## PbIn₂NpCl₈ in P2/m, #10
r2SCAN+U results
NN Np–Cl separation: 2.56 Å
NN Pb–Cl separation: 2.87 Å
NN In–Cl separation: 2.92 Å

## 2H-barium nickelate in P6₃/mmc, #194
r2SCAN+U results
Ba 5p PDOS per atom integrated over occupied states: 5.9
centroid of the occupied Ba 5p PDOS (E_VBM = 0): -10.51 eV
Ni 3d PDOS per atom integrated over occupied states: 8.0
centroid of the occupied Ni 3d PDOS (E_VBM = 0): -3.62 eV
O 2p PDOS per atom integrated over occupied states: 5.0
centroid of the occupied O 2p PDOS (E_VBM = 0): -2.20 eV

## CuTaF₆ in C2/m, #12
r2SCAN+rVV10 results
formation energy from the elements: -2.89 eV per atom

## YBiS in P4/nmm, #129
r2SCAN+rVV10 results
formation energy from the elements: -1.48 eV per atom

## molybdenum ditelluride (MoTe₂) in P6̄m2, #187
HSE06 results
calculated band gap energy Eg of the free-standing monolayer: 1.52 eV

## NbMn₂C₂ in P3̄, #147, double counting: fixed, bands: r2scan, kelvin: 600
r2SCAN+DMFT at 600 K with a fixed double counting results
smaller of the magnetic-ion shares of the valence and conduction band edge states in DMFT, taken as 0 when no gap exists or a wide band sets it: 0.00 %

## BaZrAsPO₈ in Cm, #8, biaxial ε∥ = -1.6%, (001) plane
PBEsol results
cell volume per atom: 15.1 Å³/atom

## BaHgGeSe4 in Ama2, (311) surface
r2SCAN+rVV10 results
E_surf: 0.47 J/m^2

## La₂MgNiO₆ in R3̄, #148, lanthanum on the magnesium site (LaMg)
HSE06 results
remark: further charges may be stable
transition level ε(+/0) measured from the VBM: 1.76 eV
transition level ε(+/0) measured down from the CBM: 0.91 eV

## AgCuInGaTe₄ in I4̄, #82
AMSET without the carriers' screening of phonons (r2SCAN's bands fitted to HSE06's, with spin-orbit coupling) results
n-type Seebeck coefficient S (10¹⁹ cm⁻³, 900 K, AMSET): -174 μV K⁻¹
intrinsic electron–polar-phonon scattering rate at 900 K: 36.1 per ps
fraction of electron scattering due to polar phonons in the pure crystal at 900 K: 88 %
electron conductivity σn at 900 K (10¹⁹ electrons/cm³, AMSET): 289 S/cm

## PdCu₆ in R3̄m, #166
r²SCAN results
NN Cu–Cu separation: 2.40 Å
NN Pd–Cu separation: 2.52 Å

## CsRbSrSe2O8 in R3m
PBEsol results
cell volume per atom: 16.9 Å³/atom